Experimental results

PbSe (cubic, Fm-3m, 8 atoms per cell, 299 K) | measured | volume of the unit cell 229.7 Å³, or 28.71 Å³ per atom
In4CdI6 (Tl4HgBr6 type, P4/mnc, 22 atoms per cell) | measured | volume of the unit cell 800.6 Å³, or 36.39 Å³ per atom